Br2 I1 Li1 in R-3m, rhombohedral
functional: SevenNet-l3i5 (machine-learned potential)
VRH shear modulus G: 4.32 GPa
VRH Young's modulus: 11.85 GPa
C11: 18.86 GPa
C12: 7.90 GPa
C13: 8.00 GPa
C33: 74.43 GPa

scandium hafnium silicide ScHf5Si4 in P4/m, tetragonal
functional: DFT-r2SCAN
net magnetization: 0.08 μB/atom